Simulation summary

a MgBeAl₄Si₂N₈(23̄0) slab [P1, triclinic] was studied in r2SCAN (remark: may be polar), where its specific surface energy equals 2.19 J/m². Zr4Fe7Ge6 [Im-3m] was studied in r2SCAN, where its electric field gradient Vzz at Zr equals 11.9 ×10²¹ V/m², its electric field gradient asymmetry η at the zirconium nucleus equals 0.02, its unsigned quadrupole coupling constant (QCC) of Zr equals 50.8 MHz, its highest ν_NQR(Zr) equals 15.3 MHz, its electric field gradient Vzz at Ge equals 6.93 ×10²¹ V/m² and its electric field gradient asymmetry η at the germanium nucleus equals 0.14. Within r2SCAN, against HSE06's band edges, Pᵢ in Sr₄HfO₆ [R3̄c, rhombohedral] is found to have a donor ionisation energy (EC − ED) of 2.00 eV, an EA − EV of 3.36 eV and a deepest defect level measured from the nearest band edge of 2.50 eV. Within r2SCAN, SrMg₆Zn₃ [P2₁/m, monoclinic] is found to have a Sr 4d partial density of states at the Fermi level per eV per Sr atom of 0.92 and a Zn 3d partial density of states at the Fermi level per eV per Zn atom of 0.005. Within r2SCAN, Ca9Sn3O2 [P-3m1] is found to have a density of 3.56 g/cm³, a signed distance to the hull of all other phases (positive above) of 20 meV per atom and a cohesive energy per atom of 3.88 eV/atom. Neutral V_Sn in Pr₅AgSn₃ [P6₃/mcm, hexagonal] was studied in r2SCAN+rVV10 (remark: 4f moments left out), where its M_tot(with vacancy) − M_tot(pristine) equals -0.27 μ_B. Within r2SCAN, Cs₂Cd₂F₇ [C2/m, monoclinic] is found to have an E_f of -2.42 eV/atom. ScTi₃Pt₃AuGe₄ [Pmm2, orthorhombic] was studied in PBEsol, where its cell volume per atom equals 17.9 Å³ per atom.